DFT results

| crystal | symmetry | case | method | remark | result |
|---|---|---|---|---|---|
| Sc2OSe2 | No. 12 | at 300 K | r2SCAN meta-GGA | - | median speed of the phonons responsible for heat conduction along the hardest heat-flow direction 2.1 km s⁻¹; median heat-carrier lifetime in the least thermally conductive direction 20 ps |
| Nb3VO10 | No. 6 | - | HSE06+D3(BJ) | - | E_f -2.5 eV atom⁻¹ |
| NiV(BO3)2 | No. 2 | at 300 K | r²SCAN+U | - | third- to second-order force ratio F3/F2 in percent at classical thermal displacements 13; four-phonon percentage of the total scattering rate of heat-carrying phonons 4; coherence contribution to lattice thermal conductivity in percent 2 |
| HfNbMn3Ge | No. 186 | (21-30) facet | r2SCAN meta-GGA | - | WF 3.9 eV |
| Ba4PaIr3O12 | R-3m | - | r2SCAN meta-GGA | - | energy above hull (E_hull) 0.0 meV atom⁻¹; cohesive energy per atom 5.89 eV atom⁻¹; ρ_calc 8.73 g/cm^3; formation energy with SOC -2.404 eV atom⁻¹ |
| wurtzite carborundum | - | Vac_C | r²SCAN with HSE06 band edges | - | zero-phonon line energy E_ZPL for capture of a hole by the defect with charge +1 1.66 eV; reorganization energy for hole capture by the q = +1 defect 0.48 eV; average phonon energy for hole capture in charge state +1 67 meV; HR factor S, lower limit (h⁺ capture, charge state +1) 7.1; classical barrier ΔEb for non-radiative hole capture in the +1 charge state 0.73 eV; luminescence band maximum for radiative capture of a hole by the defect with charge +1 1.18 eV |
| Ca2YS3 | No. 164 | -1.5% uniaxial strain along [0001] | HSE06 hybrid DFT | - | lowest optical phonon frequency at Γ (imaginary shown as negative) 122.7 cm^-1 |
| ScGaN2 | P1 | - | DFT-LDA | doubtful: it includes the strain energy of another functional's geometry | E_f -1.3 eV atom⁻¹ |
| VTe4 | No. 124 | (110) facet, top layer Te, then Te and V, from the bulk band edges | HSE06 hybrid DFT | - | surface EA 4.3 eV |
| FeAl | Imma | at 6 GPa | r2SCAN meta-GGA | doubtful: the cells may differ in a second way, such as a distortion that only some of them made, so their differences needn't come from the stated change | lowest optical phonon frequency at Γ (imaginary shown as negative) 103.5 cm^-1 |
| Al0.75Ti0.25N | No. 186 | substitutionally disordered alloy | HSE06 hybrid DFT | - | computed energy gap 1.0 eV |
| Ba3TeO6 | R-3 | - | r2SCAN meta-GGA | without LO-TO splitting | ω_max(Γ) 664 cm^-1 |
| LaMg10Pd2 | No. 69 | - | r2SCAN meta-GGA | - | reflectance dip wavelength 390 nm; reflectivity at the dip wavelength 59 % |
| Mg2Zn2CdS5 | No. 8 | - | MGGAC | - | direction-averaged hole mass mh (harmonic mean) 0.742 m_0 |
| Sr3Ga2Ge4 | No. 12 | - | r2SCAN meta-GGA | - | orbital-resolved DOS at EF for Sr 4d (eV⁻¹ per Sr atom) 0.052; orbital-resolved DOS at EF for Ga 4s (eV⁻¹ per Ga atom) 0.015; orbital-resolved DOS at EF for Ga 4p (eV⁻¹ per Ga atom) 0.023; orbital-resolved DOS at EF for Ge 4s (eV⁻¹ per Ge atom) 0.005; orbital-resolved DOS at EF for Ge 4p (eV⁻¹ per Ge atom) 0.091 |
| KTaI3Cl3 | No. 160 | - | r²SCAN+rVV10 | - | Ta quadrupolar coupling constant CQ (absolute value) 0.579 MHz; highest Ta NQR frequency 0.124 MHz; EFG tensor eigenvalue Vzz for I 30.2 ×10²¹ V/m²; (Vxx − Vyy)/Vzz at the I site 0.35; I quadrupolar coupling constant CQ (absolute value) 502 MHz; highest I NQR frequency 147 MHz |